Simulation summary

Crystal, Space group, Case, Method, Result
BiInS, C2/m, at 600 K, r2SCAN+rVV10, κ_L 1.4 W/m·K; isotopically pure lattice thermal conductivity 1.4 W/m·K; lattice thermal conductivity at a grain size of 100 nm 1.1 W/m·K; lattice thermal diffusivity α_L 1.0 mm²/s; isochoric heat capacity Cv 1.37 MJ/(m³ K); C_v-weighted anharmonic phonon linewidth as % of frequency 3.6
MgMnHfSe4, Imma, at 300 K, r²SCAN, a-axis phonon thermal conductivity κ_ph 1.8 W/m·K; κ_L along b 2.8 W/m·K; κ_lat (c axis) 1.8 W/m·K
AgO, P21/c, at 600 K, r²SCAN, a-axis phonon thermal conductivity κ_ph 3.3 W/m·K; κ_L along b 2.4 W/m·K; κ_lat (c axis) 3.8 W/m·K
perovskite KCuF3, "I4/mcm, tetragonal", at 300 K, r²SCAN, κ_L 2.0 W/m·K; isotopically pure lattice thermal conductivity 2.0 W/m·K; lattice thermal conductivity at a grain size of 100 nm 1.9 W/m·K; lattice thermal diffusivity α_L 0.73 mm²/s; isochoric heat capacity Cv 2.79 MJ/(m³ K); C_v-weighted anharmonic phonon linewidth as % of frequency 6.1